According to DFT-r2SCAN, MgZrPd6 (P4/mmm) (remark: metallic, and in good metals electrons carry most of the heat) has a bulk over shear modulus of 2.76, a longitudinal sound speed of 4.89 km/s, a transverse sound speed of 2.42 km/s, a mean sound speed of 2.71 km/s, a Debye temperature of 323 K and a minimum lattice thermal conductivity of 0.87 W/(m K).